Simulation summary

compound, symmetry, functional, remark, result
ordered ScTe0.5Se0.5, P63/mmc, r²SCAN, -, elastic constant (C11) 117 GPa; elastic constant (C12) 55.3 GPa; elastic constant (C13) 59.0 GPa; elastic constant (C33) 133 GPa; elastic constant (C44) 67.3 GPa
AlInPBi, Pmm2, PBEsol, without LO-TO splitting, top optical phonon 355 cm⁻¹
"a-Se-As-Ge (17 at.% As and 14 at.% Ge, balance Se)", -, r2SCAN with HSE06's shift, a learned potential made the glass, refractive index at 1550 nm 2.580
monolayer HfS2 on Td-WTe2, -, r2SCAN+rVV10 with HSE06 band edges, "this method failed a lab check: a barrier's change between two contacts, against spectra", electron barrier 0.257 eV; hole barrier 1.80 eV